DFT results

| formula | symmetry | system | theory | calculated band gap [eV] | expt. |
|---|---|---|---|---|---|
| Ca3UO6 | R-3, #148 | - | HSE | 4.16 | - |
| Ga2VO4 | Imma, #74 | - | HSE | 0.64 | - |
| ordered Pd3In1.5Ga0.5Hf | Cmmm, #65 | - | SOGGA11 | 0.00 | - |
| S | Cmcm, #63 | at 6 gigapascals | HSEsol | 1.15 | S (Fddd) at ambient pressure: band gap = 2.65 eV (direct) |
| W2IrCuAl2 | F222, #22 | - | HSE | 0.00 | - |
| NaSr2AcTe2Se2 | P2/m | +2% uniaxial strain along [010] | GGA-PBEsol | 1.18 | - |
| BaLi2Se2 | I4/mmm, #139 | - | GGA-PBEsol | 1.54 | - |
| Hf3Zr2S6Se4 | Cm | - | HSE06+D3(BJ) | 1.37 | - |